Formula	Symmetry	System	Theory	Remark	Surface formation energy [J/m²]
AgAsO3	C2/m	(110) surface, 16.3 Å film	HISS	doubtful: it includes the strain energy of another functional's geometry	0.6
YAlC (1 3 0) surface	Cmcm, orthorhombic	-	r2SCAN+rVV10	-	1.5
Ag$_2$Ga$_2$TeS$_3$ (1 1 -1) surface	C2, monoclinic	-	r2SCAN+rVV10	-	0.5
Sc$_6$O (2-1-11) surface	P-31m, trigonal	-	PBEsol	-	1.3
PdAuZn$_2$ (0 0 1) surface	P4/mmm, tetragonal	top layer half a layer of Au, then Zn	r2SCAN	-	1.2
K$_2$HfH$_6$ (10-10) surface	P-62m, hexagonal	t$_{film}$ = 21.7 Å	HSE06	-	0.4
ZrNbCAs (11-20) surface	P-3m1, trigonal	t$_{film}$ = 8.4 Å	optB88-vdW	doubtful: it includes the strain energy of another functional's geometry	2.3
Sc$_2$PtAl (3 3 1) surface	Fm-3m, cubic	-	r2SCAN	-	1.2
Y$_2$CuGe$_3$ (21-31) surface	P6/mmm, hexagonal	-	r2SCAN+rVV10	-	1.2
Cs3AuGe4	Pmmn	(001) surface, 12.2 Å film	SevenNet-0 (machine-learned potential)	-	0.2
PbMg$_7$PdSn$_{15}$O$_{40}$ (0 1 0) surface	Pm, monoclinic	-	r2SCAN	may be polar	0.9
Y11Sn10	I4/mmm	(001) surface, ending in half a plane of Sn over 4 Y	r2SCAN	-	1.1